crystal, symmetry, system, method, remark, magnetic moment [μB per atom]
CaSnO3, Cmcm, -, r²SCAN, -, 0.0
MgDyAlPb2, P3m1, -, r²SCAN, -, 0.9
HfTi₃In₃, P6₃/m, -, r²SCAN, -, 0.0
BeAl₄S₇, C2/m, -, r²SCAN, -, 0.0
Mn2Fe5Be6, R-3m, -, GGA-PBEsol, -, 0.0
MgCdHgMnO₄, Cm, same cell size and shape as MgCdHgZnO₄, HSE, -, 0.6
SrEu3Mg4Bi8, Amm2, -, HSE, -, 1.3
lanthanum indate, R3̄, -, HSE, -, 0.0
Tl₃Y₂PuSe₆, C2/m, -, r²SCAN+rVV10, -, 0.4
YBiSe3, R3m, -, r²SCAN+rVV10, -, 0.0
AgBe₂AlTe₄, I4̄2m, -, r²SCAN+rVV10, -, 0.0
Ba₄SrGe₂N₆, Cc, -, r²SCAN, -, 0.0
MnFe8, I4/mmm, -, r²SCAN, -, 1.9
Cs2MnSnTe4, Fddd, -, r²SCAN+rVV10, -, 0.0
Mn₃Pd₂Au, P4/mmm, -, r²SCAN, -, 0.0
chalcopyrite ZnSiAs2, I-42d, -, r²SCANh, -, 0.0
CaNb₁₆O₄₀, I4/mmm, -, r²SCAN, the magnetic order is undecided, 0.0
ordered VW₀.₅Mo₀.₅, Fm3̄m, -, r²SCAN, -, 0.0
TiAu₂Cu, P4/mmm, -, mBEEF, -, 0.2
VGeSi, P3212, -, r²SCAN, -, 0.1
CuFeIn₂O₅, P6̄m2, -, r²SCAN+U, -, 0.0
NaNpVCl₆, P3̄1c, -, r²SCAN+U, -, 0.8
Ga₂Te₂S, Imm2, -, r²SCAN+rVV10, -, 0.0
melilite-type Ba₂CuGe₂O₇, -, -, r²SCAN, -, 0.0